Simulation summary

Na3RbF4 (Cmmm); PBE+D3; unit-cell volume 245.2 Å³; number of formula units Z 2
OsGe₂ (#12); DFT (r2SCAN); unit-cell volume (12 atoms) 188.4 Å³
RuSn₄ (#68); DFT (r2SCAN); unit-cell volume (20 atoms) 479.0 Å³; volume per atom 23.95 Å³
Mn₃Ga (#223); revPBE (remark: doubtful); unit-cell volume 94.85 Å³; number of formula units Z 2
EuOCl (#166); DFT (r2SCAN); unit-cell volume (hexagonal axes) 377.8 Å³; number of formula units Z 6; volume per atom 20.99 Å³
Ge₂H₂O₃ (#227); r²SCAN+D4; unit-cell volume (112 atoms) 1345 Å³
Ti₃V₃C₂N₄ (#156); DFT (r2SCAN); unit-cell volume (12 atoms) 110.3 Å³; volume per atom 9.190 Å³
BaRhPd₄As₃ (#63); DFT (r2SCAN); unit-cell volume 671.8 Å³; number of formula units Z 4
shortite Na₂Ca₂(CO₃)₃; DFT-PBE; unit-cell volume (Z = 2) 401.9 Å³
Zr₂TiS₆ (#12); DFT (LDA); unit-cell volume (Z = 2) 352.9 Å³
AgCu₄In (#216); DFT (r2SCAN); unit-cell volume (24 atoms) 338.2 Å³
Al₃InSb₄ (#215); PET-OMAD-S (machine-learned potential); unit-cell volume 242.7 Å³; number of formula units Z 1